Computed values

compound; space group; functional; result
Ba₂PbS₃; P3̄m1, trigonal; r2SCAN meta-GGA; cell volume V (6 atoms) 185.5 Å³
SrTiO₂; Pmma, orthorhombic; r²SCAN+U; "cell volume V 121.8 Å³; number of formula units Z 2"
monoclinic SrAl₂O₄; -; r²SCANh; "unit cell volume 381.1 Å³; number of atoms in the cell 28"
ZrTaNi₆; P6̄m2, hexagonal; r2SCAN meta-GGA; "volume of the unit cell 98.88 Å³; number of formula units Z 1; volume per atom 12.36 Å³"
NiCo₂Si₆; P3̄m1, trigonal; r2SCAN meta-GGA; "unit-cell volume 113.3 Å³; number of atoms in the cell 9"
B2 MgPd; -; PET-MAD-S 1.6 (machine-learned potential); "unit cell volume 31.39 Å³; number of atoms in the cell 2"
TiNi; Pnma; r2SCAN meta-GGA; "unit-cell volume 106.9 Å³; number of formula units Z 4"
Pt₃In₂Cu; P3̄m1, trigonal; r²SCAN+SOC; unit cell volume (Z = 1) 100.4 Å³
SrIF; R-3m; r2SCAN meta-GGA; unit cell volume (hexagonal axes, 18 atoms) 546.8 Å³
ScAlO₃; R3c, rhombohedral; DFT (PBEsol); "cell volume V (hexagonal axes, 30 atoms) 292.6 Å³; volume per atom 9.752 Å³"
Si₃GeO₈; P4̄, tetragonal; PET-OMAD-S+D3(BJ) (machine-learned potential); "cell volume 174.7 Å³; number of formula units Z 1"
LiMgTiSbO6; R3; r2SCAN meta-GGA; "unit cell volume (hexagonal axes, Z = 3) 321.3 Å³; volume per atom 10.71 Å³"
NaAlSi; P4/nmm; PET-OMAD-S (machine-learned potential); cell volume (Z = 2) 123.3 Å³
MgPtO₃; R3c, rhombohedral; MACE-MPA-0 (machine-learned potential); conventional cell volume (hexagonal axes, Z = 6) 324.7 Å³
K₄WO₅; I4, tetragonal; r2SCAN meta-GGA; "cell volume V 351.0 Å³; number of formula units Z 2"
CdCl₂; P3̄m1, trigonal; r²SCAN+D3(BJ); "volume of the conventional unit cell 74.49 Å³; number of atoms in the cell 3"
HfZrIr; Pnma; r2SCAN meta-GGA; unit cell volume (Z = 4) 242.4 Å³
BaPdAl₂O₅; C222₁, orthorhombic; r2SCAN meta-GGA; "volume of the conventional unit cell 1049 Å³; number of atoms in the cell 72"
Li₃LaAs₂; P3̄m1, trigonal; DFT-LDA; conventional cell volume (6 atoms) 108.3 Å³
BaSr₂Zr₃O₉; P4/mmm, tetragonal; DFT (PBEsol); conventional cell volume (Z = 1) 213.9 Å³
CaAgAuGeS₂Se₂; C2, monoclinic; HSE06 hybrid DFT; conventional cell volume (Z = 2) 412.0 Å³
Li8Ti9C79; Cmmm; r2SCAN meta-GGA; unit cell volume (Z = 2) 1847 Å³
ZrWO₅; I4mm, tetragonal; r2SCAN meta-GGA; "unit cell volume (Z = 2) 273.3 Å³; volume per atom 19.52 Å³"
La₄O₂Te₃S; Cm, monoclinic; r2SCAN meta-GGA; "unit cell volume (20 atoms) 542.3 Å³; volume per atom 27.11 Å³"